triclinic W4(N2)(N3H)(N3)22 (P1)
functional: HSE06+D3
unit cell volume: 1166 Å³
number of formula units Z: 1
volume per atom: 15.34 Å³

orthorhombic ZrTaSiGe (Pmm2)
functional: DFT (LDA)
unit cell volume: 133.7 Å³
number of atoms in the cell: 8
volume per atom: 16.71 Å³

defect zinc-blende Si3P4
functional: WC
unit-cell volume: 127.9 Å³
number of formula units Z: 1

rhombohedral MgCd3SeS3 (R3m)
functional: MACE-MPA-0 (machine-learned potential)
unit cell volume (hexagonal axes): 634.7 Å³
number of atoms in the cell: 24

cubic HfMo3N4 (Pm-3m)
functional: DFT-PBEsol
unit cell volume: 82.13 Å³
number of atoms in the cell: 8

trigonal Mo2SSe2Te (P3m1)
functional: rev-vdW-DF2
unit cell volume: 129.0 Å³
number of atoms in the cell: 6

orthorhombic Na4CuNiS4 (I222)
functional: DFT-r2SCAN
unit cell volume: 396.8 Å³
number of atoms in the cell: 20
volume per atom: 19.84 Å³

brookite (TiO2)
functional: DFT-PBE
cell volume V: 263.8 Å³
number of formula units Z: 8

cubic Sr2CuFeO6 (Fm-3m)
functional: DFT-r2SCAN
unit cell volume: 445.2 Å³
number of atoms in the cell: 40

tetragonal Rb2MgIn7 (P-4m2)
functional: r2SCAN+rVV10
unit cell volume (Z = 1): 300.9 Å³
volume per atom: 30.09 Å³

hexagonal YMgCu2 (P63/mmc)
functional: DFT-r2SCAN
unit cell volume (8 atoms): 148.2 Å³
volume per atom: 18.52 Å³

WCo7 (Fm-3m)
functional: HSE12s
remark: doubtful
unit cell volume (Z = 4): 433.7 Å³
volume per atom: 13.55 Å³

rhombohedral GeSiC2 (R3m)
functional: DFT (LDA)
volume of the unit cell (hexagonal axes, 12 atoms): 136.5 Å³

monoclinic SrFe2(SeO3)4 (P2/m)
functional: r2SCAN+U
cell volume V: 275.9 Å³
number of formula units Z: 1
volume per atom: 14.52 Å³

hexagonal Lu2SnC (P63/mmc)
functional: DFT-PBEsol
unit cell volume: 159.6 Å³
number of atoms in the cell: 8
volume per atom: 19.95 Å³

cubic Pd3Mg7 (Im-3m)
functional: TM
volume of the conventional unit cell: 785.0 Å³
number of formula units Z: 4

CaNbO2N (P4bm)
functional: r2SCAN+rVV10
cell volume V: 123.5 Å³
number of formula units Z: 2

monoclinic CdAlBiTe (Cm)
functional: r2SCAN+D3(BJ)-ATM
volume of the unit cell (8 atoms): 265.0 Å³

trigonal WMo2Te4Se2 (P3m1)
functional: r2SCAN+rVV10
unit cell volume (Z = 1): 221.7 Å³

orthorhombic Al2O3 (Pnma)
functional: DFT-r2SCAN
remark: doubtful: a label or description may not fit the structure that was computed
unit cell volume: 212.5 Å³
number of formula units Z: 4
volume per atom: 10.63 Å³

rhombohedral Mo3SbS3 (R-3)
functional: r2SCAN+rVV10
unit cell volume (hexagonal axes): 799.7 Å³
number of atoms in the cell: 42
volume per atom: 19.04 Å³

La2Ni5B4 (C2/m)
functional: DFT-PBE
unit cell volume: 284.0 Å³
number of atoms in the cell: 22

BaYSb (I4/mmm)
functional: DFT-PBEsol
conventional cell volume: 412.4 Å³
number of atoms in the cell: 12

monoclinic Cs2HfCl4Br2 (C2/m)
functional: PET-OMat-S (machine-learned potential)
unit-cell volume (18 atoms): 645.9 Å³

B1 RbF
functional: DFT-PBE
cell volume V (8 atoms): 189.4 Å³
volume per atom: 23.68 Å³

orthorhombic PdInPb (Ima2)
functional: MACE-MPA-0 (machine-learned potential)
unit-cell volume: 271.1 Å³
number of formula units Z: 4

tetragonal Hf2TiAlN (P4/mmm)
functional: DFT-r2SCAN
volume of the conventional unit cell: 79.45 Å³
number of atoms in the cell: 5
volume per atom: 15.89 Å³

BiSO3F (P21/m)
functional: DFT-PBEsol
unit-cell volume: 209.1 Å³
number of formula units Z: 2

Ni4MnCu3 (I4/mmm)
functional: MACE-MPA-0 (machine-learned potential)
volume of the conventional unit cell: 187.3 Å³
number of atoms in the cell: 16

Ruddlesden-Popper Ca3Ru2O7
functional: DFT-r2SCAN
cell volume: 579.8 Å³
number of formula units Z: 4

tetragonal Tl4TeSe5 (I4/m)
functional: r2SCAN+rVV10
volume of the unit cell (20 atoms): 546.4 Å³

hexagonal MoRh (P-6m2)
functional: DFT-PBEsol
unit cell volume: 28.59 Å³
number of atoms in the cell: 2